{"formula": "BaMg4Ag2", "sg": "R-3m, rhombohedral", "xc": "r2SCAN meta-GGA", "remark": "metallic, and in good metals electrons carry most of the heat", "bulk over shear modulus": 2.31, "longitudinal sound speed [km/s]": 3.73, "transverse sound speed [km/s]": 1.96, "mean sound speed [km/s]": 2.19, "Debye temperature [K]": 219, "minimum lattice thermal conductivity [W/(m K)]": 0.48}
{"formula": "CuGa2O4", "sg": "I4_1/amd, tetragonal", "xc": "r2SCAN meta-GGA", "bulk over shear modulus": 2.55, "longitudinal sound speed [km/s]": 6.76, "transverse sound speed [km/s]": 3.43, "mean sound speed [km/s]": 3.84, "Debye temperature [K]": 528, "minimum lattice thermal conductivity [W/(m K)]": 1.6}
{"formula": "BaPd3Si2", "sg": "C2/m, monoclinic", "xc": "r2SCAN meta-GGA", "remark": "metallic, and in good metals electrons carry most of the heat", "bulk over shear modulus": 2.95, "longitudinal sound speed [km/s]": 4.35, "transverse sound speed [km/s]": 2.10, "mean sound speed [km/s]": 2.36, "Debye temperature [K]": 263, "minimum lattice thermal conductivity [W/(m K)]": 0.67}
{"formula": "BaPt2Au", "sg": "R-3m, rhombohedral", "xc": "r2SCAN meta-GGA", "remark": "metallic, and in good metals electrons carry most of the heat", "bulk over shear modulus": 2.83, "longitudinal sound speed [km/s]": 3.11, "transverse sound speed [km/s]": 1.53, "mean sound speed [km/s]": 1.71, "Debye temperature [K]": 173, "minimum lattice thermal conductivity [W/(m K)]": 0.40}